First-principles data

We ran r²SCAN+rVV10 on melt-quenched amorphous Ta2O5–TiO2 (46 mol% Ta2O5, 54 mol% TiO2) (remark: a learned potential made the glass) and found that its density (d) is 6.440 g/cm^3, its tensile modulus is 95.328 GPa, its mean coordination of the cations is 5.539, its mean bond length is 1.939 angstrom and its per-atom formation energy is -3.109 eV/atom. We ran r²SCAN+rVV10 on CrV2Te2Se4 (space group Pc, No. 7) and found that its theoretical density is 6.03 g/cm^3. We ran r²SCAN+rVV10 on AuSc3O6 (space group P-1, No. 2) and found that its theoretical density is 6.25 g/cm^3, its energy above the convex hull of competing phases is 8 meV per atom and its energy of cohesion is 6.33 eV/atom. We ran DFT (r2SCAN) on ZnBeO2 (space group Ia-3d, No. 230) and found that its theoretical density is 4.07 g/cm^3, its energy above the convex hull of competing phases is 138 meV per atom and its energy of cohesion is 4.88 eV/atom.